First-principles data

Experiment gives LiInSe2 (Pna21) a refractive index of 2.3486 (single crystal, at 1000 nm, greatest principal value, as-grown crystal, n_Z). According to r²SCAN with independent particles and HSE06's gap, at long wavelengths, chalcopyrite lithium indium selenide (I4̄2d) has a long-wavelength birefringence in the independent-particle approximation of 0.006 and an independent-particle refractive index in the long-wavelength limit of 2.32.